First-principles data

1. orthorhombic LaPtZn2Si (No. 44): r2SCAN V_zz(La) -1.69 ×10²¹ V/m², unsigned quadrupole coupling constant (QCC) of La 8.41 MHz, highest NQR transition frequency for La 1.80 MHz, V_zz(Si) 1.76 ×10²¹ V/m², silicon electric field gradient (EFG) asymmetry parameter 0.85
2. ScNi5B2 (Immm): r2SCAN unsigned quadrupole coupling constant (QCC) of B 0.543 MHz, highest NQR transition frequency for B 0.281 MHz
3. rhombohedral Sr2CaPd7Pt2 (No. 166): r2SCAN magnetization M 0.07 μB per atom
4. monoclinic Na2PbMnBr8 (No. 10): HSE06 calculated band-gap energy 0.24 eV
5. orthorhombic ordered Mg0.5Zn0.5S (No. 26), lithium-on-magnesium substitution: r²SCAN with HSE06 band edges FWHM at 300 K of the luminescence from electron capture by a centre of charge 0 0.46 eV
6. Heusler Co2MnSb, (111) surface plane, Mn termination above Co and, on the other side, Co termination above Sb: r2SCAN surface energy γ̄ (mean of top and bottom surfaces) 2.08 J/m², mean tensile surface stress averaged over in-plane directions 1.3 N/m
7. glassy Si0.6Ca0.4O1.6: r²SCAN+rVV10 (remark: a learned potential made the glass) Cahill minimum lattice thermal conductivity at 300 K 1.0 W/(m·K), high-temperature minimum thermal conductivity (Cahill model) 1.2 W/(m·K), longitudinal acoustic velocity 5.65 km/s, transverse acoustic velocity 3.11 km/s
8. FeGaTeO6 (P-31c): r²SCAN+U T_N 61 K, T_ord (mean field) 79 K, Weiss constant θ -87 K, magnon bandwidth W 8.6 meV, max. magnon speed 5.7 km/s, magnon velocity (minimum) 4.2 km/s
9. tetragonal Ga2Ti2O7 (No. 87), (110) surface plane: r2SCAN valence band maximum below the vacuum level 6.99 eV
10. gamma-GaSe: HSE06+D3 (remark: without LO-TO splitting) highest optical phonon frequency at Γ 312 1/cm [lab value: highest zone-centre phonon 307.4 cm⁻¹ (γ, single crystal, 298 K, A1 mode, Raman scattering)]
11. RbLiTlBi (R3m): r²SCAN+rVV10 m_h* (ab plane) 0.59 m0, effective mass of holes in the c direction 0.28 m0
12. orthorhombic BaPd2Al (No. 59): r2SCAN intensity reflection coefficient at 450 nm 43 %, intensity reflection coefficient at 550 nm 54 %, intensity reflection coefficient at 633 nm 65 %, intensity reflection coefficient at 650 nm 66 %